DFT results

* Ta3Nb2N5 (P-6m2): PET-MAD-S 1.6 (machine-learned potential) shear modulus (Hill average) 217.8 GPa, Young's modulus (Hill average) 516.8 GPa, elastic constant C11 540.2 GPa, elastic constant C12 142.7 GPa, elastic constant C13 100.7 GPa, elastic constant C33 713.1 GPa
* Ba3GeO5 (P-43m, cubic): MACE-MPA-0 (machine-learned potential) shear modulus (Hill average) 24.61 GPa, Young's modulus (Hill average) 65.86 GPa, elastic constant C11 91.46 GPa, elastic constant C12 55.81 GPa, elastic constant C44 30.55 GPa, Poisson's ratio (Hill average) 0.338
* Cu2HgSiS2Se2 (Fmm2): PET-OMAD-S (machine-learned potential) shear modulus (Hill average) 24.12 GPa, Young's modulus (Hill average) 65.09 GPa, Poisson's ratio (Hill average) 0.349, longitudinal speed of sound in a polycrystal 4.201 km/s, transverse speed of sound in a polycrystal 2.022 km/s, elastic Debye temperature 248.0 K
* Bi2VSbO8 (I-4, tetragonal): PET-OMat-S+D3(BJ) (machine-learned potential) shear modulus (Hill average) 25.29 GPa, Young's modulus (Hill average) 71.23 GPa, highest zone-centre vibration of the computed cell 764.5 cm⁻¹, Poisson's ratio (Hill average) 0.408, longitudinal speed of sound in a polycrystal 4.682 km/s, transverse speed of sound in a polycrystal 1.843 km/s
* BaAu2SnSeO3 (P1, triclinic): SevenNet-0 (machine-learned potential) shear modulus (Hill average) 10.36 GPa, Young's modulus (Hill average) 27.27 GPa, Poisson's ratio (Hill average) 0.316, longitudinal speed of sound in a polycrystal 2.302 km/s, transverse speed of sound in a polycrystal 1.193 km/s, elastic Debye temperature 141.5 K
* MnFe2ZnN (P4/mmm, tetragonal): PET-OMat-S (machine-learned potential) shear modulus (Hill average) 59.61 GPa, Young's modulus (Hill average) 148.4 GPa, elastic constant C11 214.7 GPa, elastic constant C12 64.37 GPa, elastic constant C13 42.06 GPa, elastic constant C33 160.2 GPa
* CdMg2S3 (I-4m2, tetragonal): LDA shear modulus (Hill average) 18.53 GPa, Young's modulus (Hill average) 50.69 GPa, elastic constant C11 96.14 GPa, elastic constant C12 40.45 GPa, elastic constant C13 57.02 GPa
* LiHfPtIn (F-43m, cubic): MACE-MPA-0 (machine-learned potential) shear modulus (Hill average) 65.48 GPa, Young's modulus (Hill average) 170.1 GPa, elastic constant C11 189.4 GPa, elastic constant C12 116.4 GPa, elastic constant C44 96.75 GPa, Poisson's ratio (Hill average) 0.299
* CaSrSTe (R3m): PET-MAD-S 1.6 (machine-learned potential) shear modulus (Hill average) 28.40 GPa, Young's modulus (Hill average) 70.56 GPa, elastic constant C11 78.89 GPa, elastic constant C12 25.52 GPa, elastic constant C13 31.38 GPa, elastic constant C33 76.13 GPa
* Ti2HfNbRu4 (P4/mmm, tetragonal): MACE-MPA-0 (machine-learned potential) shear modulus (Hill average) 68.62 GPa, Young's modulus (Hill average) 184.5 GPa, elastic constant C11 288.3 GPa, elastic constant C12 160.2 GPa, elastic constant C13 145.0 GPa, elastic constant C33 299.4 GPa
* LaAgSeTe (R-3m, rhombohedral): SevenNet-l3i5 (machine-learned potential) shear modulus (Hill average) 7.22 GPa, Young's modulus (Hill average) 20.55 GPa, elastic constant C11 61.28 GPa, elastic constant C12 42.28 GPa, elastic constant C13 36.02 GPa, elastic constant C33 54.91 GPa
* Cd3ZnSe3Te (Pm, monoclinic): Stillinger-Weber (force field) shear modulus (Hill average) 29.11 GPa, Young's modulus (Hill average) 74.19 GPa, Poisson's ratio (Hill average) 0.274, longitudinal speed of sound in a polycrystal 4.048 km/s, transverse speed of sound in a polycrystal 2.258 km/s, elastic Debye temperature 246.8 K
* chalcopyrite AgAlSe2 (I-42d, tetragonal): PBEsol shear modulus (Hill average) 18.28 GPa, Young's modulus (Hill average) 49.93 GPa, elastic constant C11 80.58 GPa, elastic constant C12 54.77 GPa, elastic constant C13 54.08 GPa, elastic constant C33 72.97 GPa
* Ba3Hf2PbO9 (P-3m1, trigonal): PBEsol shear modulus (Hill average) 88.24 GPa, Young's modulus (Hill average) 221.9 GPa, elastic constant C11 267.3 GPa, elastic constant C12 91.62 GPa, elastic constant C13 98.99 GPa
* TaCu (P4/nmm, tetragonal): MACE-MPA-0 (machine-learned potential) shear modulus (Hill average) 36.64 GPa, Young's modulus (Hill average) 102.4 GPa, Poisson's ratio (Hill average) 0.398, longitudinal speed of sound in a polycrystal 4.023 km/s, transverse speed of sound in a polycrystal 1.659 km/s, elastic Debye temperature 225.4 K
* BaCaPBr (R-3m): PBEsol shear modulus (Hill average) 12.27 GPa, Young's modulus (Hill average) 31.99 GPa, elastic constant C11 53.60 GPa, elastic constant C12 31.56 GPa, elastic constant C13 23.11 GPa
* V2Fe3Ni4 (C2/m, monoclinic): SevenNet-l3i5 (machine-learned potential) shear modulus (Hill average) 59.40 GPa, Young's modulus (Hill average) 159.2 GPa, Poisson's ratio (Hill average) 0.340, longitudinal speed of sound in a polycrystal 5.504 km/s, transverse speed of sound in a polycrystal 2.712 km/s, elastic Debye temperature 401.4 K
* Ir4SiGe (Pmc21, orthorhombic), superlattice with a 1 + 1 repeat: PET-OMat-S (machine-learned potential) shear modulus (Hill average) 92.54 GPa, Young's modulus (Hill average) 247.4 GPa, highest zone-centre vibration of the computed cell 341.9 cm⁻¹, Poisson's ratio (Hill average) 0.337, longitudinal speed of sound in a polycrystal 4.709 km/s, transverse speed of sound in a polycrystal 2.336 km/s
* Ge2SnTeS3 (Cm): r2SCAN (remark: doubtful: it relaxed to a cell whose proportions differ from the given one's by over 8%) shear modulus (Hill average) 11.90 GPa, Young's modulus (Hill average) 30.80 GPa, highest zone-centre vibration of the computed cell 288.4 cm⁻¹, Poisson's ratio (Hill average) 0.294, longitudinal speed of sound in a polycrystal 2.990 km/s, transverse speed of sound in a polycrystal 1.614 km/s
* Fe2PdNi9 (P4/mmm, tetragonal): MACE-MPA-0 (machine-learned potential) shear modulus (Hill average) 94.70 GPa, Young's modulus (Hill average) 245.9 GPa, elastic constant C11 278.6 GPa, elastic constant C12 163.5 GPa, elastic constant C13 161.5 GPa, elastic constant C33 298.4 GPa
* CdSnO3 (R-3c, rhombohedral): SevenNet-0+D3(BJ) (machine-learned potential) shear modulus (Hill average) 65.86 GPa, Young's modulus (Hill average) 174.4 GPa, elastic constant C11 288.0 GPa, elastic constant C12 151.1 GPa, elastic constant C13 107.6 GPa, elastic constant C33 212.7 GPa
* FeCo3Ni3 (P63/m, hexagonal): MACE-MPA-0 (machine-learned potential) shear modulus (Hill average) 91.98 GPa, Young's modulus (Hill average) 239.0 GPa, elastic constant C11 332.2 GPa, elastic constant C12 144.0 GPa, elastic constant C13 111.4 GPa, elastic constant C33 387.7 GPa
* BeHgMg2Se4 (R3m, rhombohedral): MACE-MPA-0 (machine-learned potential) shear modulus (Hill average) 16.78 GPa, Young's modulus (Hill average) 45.30 GPa, elastic constant C11 72.36 GPa, elastic constant C12 36.78 GPa, elastic constant C13 33.65 GPa, elastic constant C33 102.5 GPa
* BaSr3Pd (Pm-3m, cubic): PET-OMAD-S (machine-learned potential) shear modulus (Hill average) 12.09 GPa, Young's modulus (Hill average) 30.15 GPa, elastic constant C11 41.18 GPa, elastic constant C12 9.17 GPa, elastic constant C44 10.01 GPa, Poisson's ratio (Hill average) 0.247
* BaMgCu2P2 (P-3m1, trigonal): SevenNet-0 (machine-learned potential) shear modulus (Hill average) 23.18 GPa, Young's modulus (Hill average) 63.45 GPa, elastic constant C11 130.6 GPa, elastic constant C12 70.53 GPa, elastic constant C13 64.11 GPa, elastic constant C33 87.85 GPa
* Y2RhGa3 (Cm): PET-OMAD-S (machine-learned potential) shear modulus (Hill average) 39.92 GPa, Young's modulus (Hill average) 104.2 GPa, Poisson's ratio (Hill average) 0.306, longitudinal speed of sound in a polycrystal 4.485 km/s, transverse speed of sound in a polycrystal 2.373 km/s, elastic Debye temperature 295.3 K
* Pt4AuNi5 (P4/mmm): PET-OMat-S (machine-learned potential) shear modulus (Hill average) 74.19 GPa, Young's modulus (Hill average) 198.2 GPa, elastic constant C11 316.7 GPa, elastic constant C12 142.0 GPa, elastic constant C13 166.8 GPa, elastic constant C33 235.8 GPa
* Be2HgSSe2 (Cmc21, orthorhombic): PET-MAD-S 1.6 (machine-learned potential) shear modulus (Hill average) 37.62 GPa, Young's modulus (Hill average) 95.62 GPa, Poisson's ratio (Hill average) 0.271, longitudinal speed of sound in a polycrystal 4.539 km/s, transverse speed of sound in a polycrystal 2.545 km/s, elastic Debye temperature 313.5 K
* TaNbAs2 (Pc): PET-MAD-S 1.6 (machine-learned potential) shear modulus (Hill average) 91.22 GPa, Young's modulus (Hill average) 229.3 GPa, highest zone-centre vibration of the computed cell 276.4 cm⁻¹, Poisson's ratio (Hill average) 0.257, longitudinal speed of sound in a polycrystal 5.263 km/s, transverse speed of sound in a polycrystal 3.011 km/s
* GaAl2N3 (Immm, orthorhombic): PBEsol shear modulus (Hill average) 193.8 GPa, Young's modulus (Hill average) 463.3 GPa, Poisson's ratio (Hill average) 0.195, longitudinal speed of sound in a polycrystal 9.835 km/s, transverse speed of sound in a polycrystal 6.053 km/s
* NaScSTe (Cc, monoclinic): PET-MAD-S 1.6+D3(BJ) (machine-learned potential) shear modulus (Hill average) 23.20 GPa, Young's modulus (Hill average) 56.84 GPa, Poisson's ratio (Hill average) 0.225, longitudinal speed of sound in a polycrystal 4.138 km/s, transverse speed of sound in a polycrystal 2.465 km/s, elastic Debye temperature 278.8 K
* K2AgAuSeS (Cm): PBEsol shear modulus (Hill average) 17.76 GPa, Young's modulus (Hill average) 45.83 GPa, highest zone-centre vibration of the computed cell 266.1 cm⁻¹, energy of mixing from K2AgAuS2 and K2AgAuSe2 in the P-6m2 structure 1.308 meV/atom, Poisson's ratio (Hill average) 0.290, longitudinal speed of sound in a polycrystal 3.350 km/s